Within r2SCAN+U, rhombohedral CuFe2P3O12 (space group R-3c) is found to have a distance to the convex hull of 68 meV/atom and a density of 3.58 g/cc.

monoclinic Pu3NH5 (space group C2/c) was studied in r²SCAN, where its distance to the convex hull equals 44 meV/atom, its cohesive energy per atom equals 3.68 eV/atom, its density equals 10.63 g/cc and its formation energy E_f calculated with spin–orbit coupling (SOC) equals -0.771 eV/atom.

Within r2SCAN+rVV10, monoclinic C7H4O3S (space group P2_1/c) is found to have a distance to the convex hull of 222 meV/atom, a cohesive energy per atom of 5.34 eV/atom and a density of 1.74 g/cc.

Ca2YNbO6 (space group C2/m) was studied in r²SCAN, where its distance to the convex hull equals 41 meV/atom, its cohesive energy per atom equals 6.54 eV/atom and its density equals 4.47 g/cc.

monoclinic AuLaO3 (space group P2_1/m) was studied in r²SCAN, where its distance to the convex hull equals 26 meV/atom, its cohesive energy per atom equals 5.24 eV/atom, its density equals 8.09 g/cc and its formation energy E_f calculated with spin–orbit coupling (SOC) equals -2.084 eV/atom.

monoclinic C11H12Cl4CuN2 (space group C2/c) was studied in r2SCAN+rVV10, where its distance to the convex hull equals 210 meV/atom, its cohesive energy per atom equals 4.59 eV/atom and its density equals 1.83 g/cc.

orthorhombic Gd2GeB2O8 (space group Pbcn) was studied in r²SCAN, where its distance to the convex hull equals 0.0 meV/atom, its cohesive energy per atom equals 6.59 eV/atom and its density equals 6.39 g/cc.

Within r²SCAN, orthorhombic Cs2Te2O5 (space group Pbca) is found to have a distance to the convex hull of 0.0 meV/atom, a cohesive energy per atom of 3.69 eV/atom, a density of 5.03 g/cc and a formation energy E_f calculated with spin–orbit coupling (SOC) of -1.450 eV/atom.

C6H3N5O6 (space group Pca21) was studied in r2SCAN+rVV10, where its distance to the convex hull equals 751 meV/atom, its cohesive energy per atom equals 4.71 eV/atom and its density equals 1.89 g/cc.

orthorhombic HgNaFrTe2 (space group Cmme) was studied in r2SCAN+rVV10, where its distance to the convex hull equals 0.0 meV/atom, its density equals 5.91 g/cc and its formation energy E_f calculated with spin–orbit coupling (SOC) equals -0.849 eV/atom.

Within r2SCAN+rVV10, chalcopyrite CuGaTe2 (space group I-42d) is found to have a distance to the convex hull of 0.0 meV/atom, a cohesive energy per atom of 3.36 eV/atom, a density of 6.00 g/cc and a formation energy E_f calculated with spin–orbit coupling (SOC) of -0.311 eV/atom. Measurements on it find a cohesive energy of 3.239 eV per atom (heat of atomization), a density of 5.99 g/cm³ (chalcopyrite) and a formation enthalpy of -168.2 kJ/mol.

tetragonal NiZnTl2F6 (space group P4/mmm) was studied in r2SCAN+U, where its distance to the convex hull equals 1 meV/atom, its density equals 7.77 g/cc and its formation energy E_f calculated with spin–orbit coupling (SOC) equals -2.227 eV/atom.

triclinic Cs6U5O28As4 (space group P-1) was studied in r²SCAN, where its distance to the convex hull equals 0.0 meV/atom, its cohesive energy per atom equals 5.39 eV/atom, its density equals 5.56 g/cc and its formation energy E_f calculated with spin–orbit coupling (SOC) equals -2.555 eV/atom.

orthorhombic AlAgNa2P2 (space group Ibam) was studied in r²SCAN, where its distance to the convex hull equals 0.0 meV/atom, its cohesive energy per atom equals 3.11 eV/atom and its density equals 3.43 g/cc.

monoclinic MnICl (space group P2_1/c) was studied in r2SCAN+U+rVV10, where its distance to the convex hull equals 19 meV/atom, its density equals 4.09 g/cc and its formation energy E_f calculated with spin–orbit coupling (SOC) equals -1.213 eV/atom.

rhombohedral PaTlSe3 (space group R-3) was studied in r2SCAN+rVV10, where its distance to the convex hull equals 12 meV/atom, its cohesive energy per atom equals 4.66 eV/atom, its density equals 6.88 g/cc and its formation energy E_f calculated with spin–orbit coupling (SOC) equals -1.182 eV/atom.

Within r2SCAN+rVV10, BaPu2Cl8 (space group P-1) is found to have a distance to the convex hull of 12 meV/atom, a cohesive energy per atom of 4.47 eV/atom, a density of 5.35 g/cc and a formation energy E_f calculated with spin–orbit coupling (SOC) of -2.624 eV/atom.

Within r²SCAN, monoclinic ZnNa2GeO4 (space group Pc) is found to have a distance to the convex hull of 0.0 meV/atom, a cohesive energy per atom of 4.25 eV/atom and a density of 3.89 g/cc.

Within r2SCAN+U, Cu2Fe3Nb(PO4)6 (space group P1) is found to have a distance to the convex hull of 41 meV/atom and a density of 3.62 g/cc.

SrMn(PO4)2 (space group P-3) was studied in r2SCAN+U, where its distance to the convex hull equals 16 meV/atom and its density equals 3.90 g/cc.

triclinic C24H34Cl2N4NiO4P2S4 (space group P-1) was studied in r2SCAN+rVV10, where its distance to the convex hull equals 208 meV/atom, its cohesive energy per atom equals 4.54 eV/atom and its density equals 1.57 g/cc.

Within r2SCAN+rVV10, monoclinic ScAgRbBr5 (space group C2/c) is found to have a distance to the convex hull of 52 meV/atom, a cohesive energy per atom of 3.51 eV/atom and a density of 4.14 g/cc.

Within r²SCAN, triclinic Cs4PdP2O8 (space group P-1) is found to have a distance to the convex hull of 0.0 meV/atom, a cohesive energy per atom of 4.60 eV/atom and a density of 4.33 g/cc.

Within r2SCAN+U+rVV10, monoclinic MnKCsCl4 (space group P2_1/m) is found to have a distance to the convex hull of 53 meV/atom and a density of 2.87 g/cc.

Within r2SCAN+rVV10, triclinic CrO2F4 (space group P-1) is found to have a distance to the convex hull of 63 meV/atom, a cohesive energy per atom of 3.77 eV/atom and a density of 2.92 g/cc.

monoclinic DyCeK2Se4 (space group P2/m) was studied in r2SCAN+rVV10 (remark: 4f levels left out), where its distance to the convex hull equals 7 meV/atom, its density equals 4.86 g/cc and its net magnetisation (Dy-4f moments not included) equals 1 μB per formula unit.

monoclinic IrFe2Cl8 (space group Cm) was studied in r2SCAN+U+rVV10, where its distance to the convex hull equals 108 meV/atom, its density equals 3.59 g/cc and its formation energy E_f calculated with spin–orbit coupling (SOC) equals -0.860 eV/atom.

rhombohedral P2TeS6 (space group R3) was studied in r2SCAN+rVV10, where its distance to the convex hull equals 0.0 meV/atom, its cohesive energy per atom equals 3.29 eV/atom, its density equals 2.98 g/cc and its formation energy E_f calculated with spin–orbit coupling (SOC) equals -0.165 eV/atom.

triclinic C10H14B2CdCl4N2O4 (space group P-1) was studied in r2SCAN+rVV10, where its distance to the convex hull equals 184 meV/atom, its cohesive energy per atom equals 4.69 eV/atom and its density equals 2.07 g/cc.

triclinic ZrTl4S4 (space group P-1) was studied in r2SCAN+rVV10, where its distance to the convex hull equals 0.0 meV/atom, its cohesive energy per atom equals 4.03 eV/atom, its density equals 7.27 g/cc and its formation energy E_f calculated with spin–orbit coupling (SOC) equals -0.892 eV/atom.

orthorhombic PuK2CsO5 (space group Immm) was studied in r2SCAN+U, where its distance to the convex hull equals 0.0 meV/atom and its density equals 5.20 g/cc.

Within r2SCAN+rVV10, orthorhombic HgAgLiBr4 (space group Imma) is found to have a distance to the convex hull of 29 meV/atom, a cohesive energy per atom of 2.46 eV/atom, a density of 5.55 g/cc and a formation energy E_f calculated with spin–orbit coupling (SOC) of -0.820 eV/atom.